niobium oxydibromide (space group C2) was studied in HSE06+D3, where its unit cell volume (16 atoms) equals 374.5 Å³.
Within GGA-PBEsol, Li3Cu (space group Pm-3m) is found to have a unit-cell volume (4 atoms) of 59.01 Å³.